Formula	Symmetry	Functional	Plasma frequency [eV]	v_F,rms [×10⁵ m/s]	Interconnect figure of merit ρλ [×10⁻¹⁶ Ω m²]	Plasma frequency along the direction where it is lowest [eV]	Plasma frequency along the direction where it is highest [eV]	Best-axis ρλ [×10⁻¹⁶ Ω m²]
orthorhombic SrSc4S6	Cmcm	r2SCAN meta-GGA	2.57	3.56	28.6	0.82	3.33	18.2
tetragonal YNiP2	P4/nmm	r2SCAN meta-GGA	3.93	3.51	13.7	2.34	4.52	10.3
SrMg3Ag9	C2/m	r2SCAN meta-GGA	5.59	8.57	14.1	5.39	5.75	13.5
orthorhombic Pd3As2	Ibam	r2SCAN meta-GGA	4.52	5.91	15.9	4.06	5.07	13.2
Sc2RuAu	P4/mmm	r2SCAN meta-GGA	5.54	6.35	11.3	4.65	6.98	7.62
orthorhombic Sr3Sn2Ge2	Immm	r2SCAN meta-GGA	3.38	5.76	26.3	1.92	4.88	14.0
tetragonal Mg6PdCu	I4/mmm	r2SCAN meta-GGA	6.91	11.0	11.8	6.41	7.14	11.0
orthorhombic Ta6Cr3Fe3C2	Imm2	r2SCAN meta-GGA	1.22	1.49	55.5	1.14	1.33	45.8
CaPt2InGe	P4/nmm	r2SCAN meta-GGA	5.12	6.48	12.5	4.41	5.44	10.5
orthorhombic Au5Zn2In	Cmmm	r2SCAN meta-GGA	6.64	11.0	13.0	6.42	6.78	12.1
tetragonal Ni5AuAl4	P4/mmm	r2SCAN meta-GGA	5.99	6.17	8.73	5.62	6.17	8.20
Ta7Co6 mu phase	-	r2SCAN meta-GGA	2.62	1.97	15.3	2.25	2.78	13.8